{"compound": "211 MAX phase Ta2AlC", "method": "r²SCAN", "energy of the highest-frequency phonon mode [meV]": 86}
{"compound": "Zr4C2SbSe", "space_group": "P-6m2, no. 187", "method": "r²SCAN", "energy of the highest-frequency phonon mode [meV]": 66}
{"compound": "HfNi2Si2", "space_group": "I4/mmm, no. 139", "method": "r²SCAN", "energy of the highest-frequency phonon mode [meV]": 64}
{"compound": "Sc3Ni4Si4", "space_group": "Immm, no. 71", "method": "r²SCAN", "energy of the highest-frequency phonon mode [meV]": 52}
{"compound": "NiPdGe", "space_group": "P4/nmm", "method": "r²SCAN", "energy of the highest-frequency phonon mode [meV]": 38}
{"compound": "In3AlAs4", "space_group": "P-43m, no. 215", "system": "conduction electrons", "method": "PBEsol on HSE06 bands", "energy of the highest-frequency phonon mode [meV]": 42}
{"compound": "Ni9Ge2S2", "space_group": "I-4m2, no. 119", "method": "r²SCAN", "energy of the highest-frequency phonon mode [meV]": 50}
{"compound": "FeAl3Si2", "space_group": "Pbcn, no. 60", "method": "r²SCAN", "energy of the highest-frequency phonon mode [meV]": 61}